Simulation summary

Crystal, Symmetry, Method, Result
Nb2WSi6, C222, DFT-r2SCAN, unit-cell volume (18 atoms) 254.2 Å³
titanium gallium nitride Ti2GaN, P63/mmc, optB88-vdW, unit-cell volume 104.3 Å³; number of atoms in the cell 8